At the r²SCAN level, Ru4Ir3 [P63/m] shows a nearest neighbours (Ru–Ru) of 2.65 Å and a nearest neighbours (Ru–Ir) of 2.66 Å. According to r²SCAN, HfTi5In6 [Immm] has a field gradient Vzz (Hf) of 10.2 ×10²¹ V/m², a field gradient's asymmetry (Hf) of 0.33, a quadrupole coupling size (Hf) of 828 MHz and a highest NQR line (Hf) of 175 MHz. At the r2SCAN+rVV10 level, Pmc21 ScAlN2(100) [wurtzite (11-20)] on R-3m NiCl2(0001) shows a work of separation of 0.54 J/m², a shortest distance across of 2.74 Å and an interface dipole of -1.67 eV. At the GGA-PBEsol level, Sc2TeS [R3m] (-1% biaxial strain in the (11-20) plane) shows a lowest optical phonon at the zone centre (negative if imaginary) of 148.9 cm⁻¹. At the MEAM (force field) level, Mn5Fe2Co3 [P4/mmm] (-2% biaxial strain in the (100) plane) shows a volume of 12 Å³/atom. According to r2SCAN+rVV10, monolayer PtSe2 on Ta2Se has a unrelaxed work of separation of 0.360 J/m², a spacing of 3.24 Å, a work function of the contact of 3.77 eV and a change of vacuum level on adding the sheet of 0.760 eV. According to r²SCAN, Nb2V2W [Cmcm] has a shear modulus of 59.6 GPa, a Young's modulus of 161 GPa, a Poisson ratio of 0.35, a density of 9.95 g/cm³, a hydrostatic bulk modulus of 179 GPa and a universal anisotropy index of 0.45. At the HSE06+SOC level, p-type conduction in BaZnOTe [P63mc] shows a highest power factor over relaxation time (300 K) of 3.8 ×10¹⁰ W/(m K² s), a highest power factor over relaxation time (600 K) of 10 ×10¹⁰ W/(m K² s) and a highest power factor over relaxation time (900 K) of 17 ×10¹⁰ W/(m K² s). At the r²SCAN level, the (110) surface of L12 ZrPt3 [Pm-3m] (ending in ZrPt over 2 Pt) shows a work function of 2.9 eV. According to r2SCAN+rVV10, C10H6Cu3N16O4 [P21/c] has a distance to the next valence band of its spin of 0.00 eV. At the r²SCAN level, AuIn2Ga [R3m] shows an electrons per atom (filled shells, Au 5d) of 9.6, a band centre from the Fermi level (filled shells, Au 5d) of -5.13 eV, an electrons per atom (filled shells, In 5s) of 1.2, a band centre from the Fermi level (filled shells, In 5s) of -5.39 eV, an electrons per atom (filled shells, In 5p) of 1.9 and a band centre from the Fermi level (filled shells, In 5p) of -3.67 eV. According to r²SCAN, Y2AuAs [Cmcm] has a unscreened plasma energy of free electrons of 3.00 eV, a least unscreened plasma energy over polarisations of 1.07 eV, a lowest plasmon of 13.93 eV, a sunlight absorbed by an opaque piece of 56 %, a daylight through a 10 nm film of 36 % and a width of hyperbolic range of 0.13 eV. At the optPBE-vdW level, NbWCo10 [P312] (at 3 GPa) shows a density of states within about 0.4 eV of the Fermi level of 1.361 states/eV per atom, a spin polarisation near the Fermi level of -31.65 % and a largest spin moment on one atom of 1.087 μB. According to r²SCAN, MnRhGe(110) [Ima2] has a work function of 4.3 eV. At the r2SCAN+rVV10 level, I-42d SiO2(001) on Fm-3m YN(100) shows a work of separation of 2.95 J/m², a shortest distance across of 1.76 Å and an interface dipole of 4.01 eV. According to r2SCAN+rVV10, Sr2NpS4 [Pbam] has a field gradient Vzz (Sr) of 3.72 ×10²¹ V/m², a field gradient's asymmetry (Sr) of 0.87, a quadrupole coupling size (Sr) of 27.4 MHz and a highest NQR line (Sr) of 4.28 MHz.